Simulation summary

Within r²SCAN, monoclinic TlInCr₂O₈ (No. 12) is found to have a VB1–VB2 splitting of 0.16 eV. Within LAK, monoclinic Lu₂AlNbO₇ (No. 8) (biaxially strained by -0.8% in the (001) plane) is found to have a computed energy gap of 4.29 eV. rhombohedral Sr₆CdHf(BO₃)₆ (No. 148) was studied in r²SCAN, where its centroid of the Sr-projected phonon DOS equals 132 1/cm, its centroid of the Cd-projected phonon DOS equals 123 1/cm, its centroid of the Hf-projected phonon DOS equals 167 1/cm, its centroid of the B-projected phonon DOS equals 893 1/cm and its centroid of the O-projected phonon DOS equals 464 1/cm. RhPd2Cu5 (I4/mmm) was studied in r²SCAN, where its electric field gradient V_zz at Rh equals -0.50 ×10²¹ V/m², its EFG asymmetry parameter η at the Rh site equals 0.00, its electric field gradient V_zz at Pd equals 0.22 ×10²¹ V/m², its EFG asymmetry parameter η at the Pd site equals 0.00, its absolute value of eQV_zz/h at the palladium nucleus equals 3.57 MHz and its highest NQR transition frequency for Pd equals 1.07 MHz. orthorhombic PuWB₄ (No. 55) was studied in r²SCAN, where its Fermi-level density of states equals 0.39 per eV per atom. Within r²SCAN, orthorhombic Ga₅P₃Te₂S (No. 25) (remark: signs depend on the cell's orientation) is found to have a lattice contribution to the linear electro-optic coefficient r51 of 0.07 pm/V, a lattice contribution to the linear electro-optic coefficient r23 of 0.66 pm/V, a lattice contribution to the linear electro-optic coefficient r42 of 0.91 pm/V, a lattice contribution to the linear electro-optic coefficient r13 of -0.20 pm/V and a lattice contribution to the linear electro-optic coefficient r33 of 0.14 pm/V. monoclinic palladium diphosphide (No. 15) (fixed NiP₂ cell) was studied in r²SCAN, where its mean nearest-neighbour (NN) spacing equals 2.154 angstrom and its avg. NN distance at the Pd site (4 neighbors) equals 2.225 angstrom. Within r²SCAN, cubic V₃Ir₄Al₈ (No. 221) is found to have an electric field gradient V_zz at V of 0.15 ×10²¹ V/m², an EFG asymmetry parameter η at the V site of 0.00, an absolute value of eQV_zz/h at the vanadium nucleus of 0.187 MHz, a highest NQR transition frequency for V of 0.040 MHz, an electric field gradient V_zz at Al of 1.79 ×10²¹ V/m² and an EFG asymmetry parameter η at the Al site of 0.00. trigonal Zr₃SSeTe₄ (No. 156) was studied in HSE, where its DOS within ~0.2 eV of E_F equals 0.103 states/eV per atom. Within r2SCAN with spin–orbit coupling, negative charge carriers (e⁻) in triclinic NaBrO₂·3H₂O (No. 2) is found to have a maximum PF/τ at 300 K of 13 ×10¹⁰ W/(m K² s), a maximum PF/τ at 600 K of 27 ×10¹⁰ W/(m K² s) and a maximum PF/τ at 900 K of 39 ×10¹⁰ W/(m K² s). monoclinic NpSbTe₄ (No. 12) was studied in r2SCAN+rVV10, where its electric field gradient V_zz at Sb equals 5.12 ×10²¹ V/m², its EFG asymmetry parameter η at the Sb site equals 0.13, its absolute value of eQV_zz/h at the antimony nucleus equals 67.3 MHz and its highest NQR transition frequency for Sb equals 20.1 MHz. Within r2SCAN with HSE06 band edges, C replacing P in rhombohedral ordered Ga₀.₅Al₀.₅P (No. 160) (Wyck. 3a, frac. coords. 0 0 0.12, most defect-favoring growth limit) is found to have a formation energy for E_F in the middle of the band gap of 1.03 eV. Within r²SCAN, tetragonal Ba₂Ag₃In₄Ge (No. 115) is found to have a Fermi-level density of states of 0.54 per eV per atom. Within r²SCAN, the (112) surface of MnFe4CoRh2 (P4/nmm) is found to have a work function Φ of 4.14 eV. tetragonal WCd₃Zn₄Sn₈Sb₁₆ (No. 82) was studied in r2SCAN+rVV10, where its shear modulus equals 22 GPa and its Young's modulus equals 56 GPa. trigonal NiAlIrO₆ (No. 163) was studied in r2SCAN+U, where its size of the spin moment per nickel atom with spin-orbit interaction included equals 1.62 μ_B, its size of the spin moment per iridium atom with spin-orbit interaction included equals 0.60 μ_B and its net spin magnetic moment including spin–orbit interaction equals 0.34 μB per formula unit. Within r²SCAN, rhombohedral SrLa₃Ir₈ (No. 160) is found to have a maximum ρλ over the transport axes of 21.5 ×10⁻¹⁶ Ω m². Within r²SCAN, Ca2CuSi3 (Fmmm) is found to have an ε″ (interband, 0.5 eV) of 14, an ε″ (interband, 0.75 eV) of 19, an ε″ (interband, 1 eV) of 16, an ε″ (interband, 1.25 eV) of 9.3, an ε″ (interband, 1.5 eV) of 7.9 and an ε″ (interband, 2 eV) of 15. trigonal Al₆PSb₅ (No. 156) was studied in GGA-PBEsol, where its lowest optical phonon frequency at Γ (imaginary shown as negative) equals 31.97 1/cm, its direction-averaged lattice contribution to the thermal conductivity at 300 K equals 18.16 W m-1 K-1, its κ_lat ⊥ c at 300 K equals 20.50 W m-1 K-1 and its average lattice thermal conductivity of the isotopically pure crystal at 300 K equals 18.41 W m-1 K-1. tetragonal YZn₂In₂ (No. 139) was studied in r²SCAN, where its Y 4d contribution to N(E_F) in states per eV per Y atom equals 0.48, its Zn 3d contribution to N(E_F) in states per eV per Zn atom equals 0.006, its In 5s contribution to N(E_F) in states per eV per In atom equals 0.023 and its In 5p contribution to N(E_F) in states per eV per In atom equals 0.15. trigonal KAlSe₂O₈ (No. 164) (under 8 GPa pressure) was studied in HSE, where its computed minimum vertical band gap equals 5.427 eV and its median optical transition energy equals 13.28 eV. Within r²SCAN, a sheet of As2Se3 (-1.2% biaxial strain in its plane) is found to have an EA of 4.29 eV. tetragonal BaCu₂Sb₂ (No. 139) was studied in r²SCAN, where its formation energy per atom equals -0.51 eV per atom. tetragonal Sr₂CuFeO₃S (001) (No. 129) (a half-occupied layer of Cu termination above S) was studied in r²SCAN, where its directionally averaged tensile surface stress equals -1.0 N/m. Within r²SCAN, Sb substituting for Ge (site 3 of 4) in SnGe2Si4 (P1) (1 in 8) is found to have a DOS within ~0.4 eV of E_F of 0.200 states/eV per atom. Within r²SCAN, trigonal CaTiTeO₆ (No. 163) is found to have a density-of-states mass of conduction electrons of 1.8 m0, an effective density of states for electrons at T = 300 K of 6e+19 cm⁻³, a spacing of the two lowest CBs of 0.00 eV, a hole mass of 7.5 m0, an effective hole mass for density of states calculations of 17 m0 and a N_v at 300 K of 1.8e+21 cm⁻³. Within HSE, rhombohedral AlSnPo (No. 166) is found to have a computed energy gap of 0.00 eV. Within r²SCAN, cubic Pd₃Bi₂S₂ (No. 199) is found to have an electron-phonon coupling strength of 0.38, a relative contribution of the three lowest phonon branches to λ of 20 %, a superconducting critical temperature T_c of 0.00 K, an anisotropic superconducting transition temperature of 0.00 K, a Sommerfeld constant γ including the electron-phonon factor (1 + λ) of 5.0 mJ/(K² mol of formula units) and a DOS at E_F summed over both spin channels of 0.22 per eV per atom. Within WC, tetragonal Ag₄Pd₄Ge (No. 139) is found to have a DOS within ~0.2 eV of E_F of 0.399 states/eV per atom. Cs4NiAs2 (R-3m) was studied in r2SCAN+rVV10, where its total magnetic moment per atom equals 0.00 Bohr magnetons per atom. tetragonal TiSiC₂ (No. 115) was studied in r²SCAN, where its lowest optical phonon frequency at Γ (imaginary shown as negative) equals 149.2 1/cm. Within r2SCAN+U, Sr3V5O12 (Ia-3d) is found to have a computed energy gap of 0.42 eV.